Simulation summary

Compound & Symmetry & Method & Isochoric heat capacity (50 K) [J/(mol K)] & Isochoric heat capacity (100 K) [J/(mol K)] & Isochoric heat capacity (200 K) [J/(mol K)] & Isochoric heat capacity (298 K) [J/(mol K)] & Isochoric heat capacity (600 K) [J/(mol K)] & Isochoric heat capacity (1000 K) [J/(mol K)] \\
\hline
NdAlGe2O7 & P21/c & r²SCAN & 26 & 77 & 152 & 195 & 248 & 264 \\
CsFeMo2O8 & P-3 & r2SCAN+U & 64 & 124 & 192 & 228 & 274 & 289 \\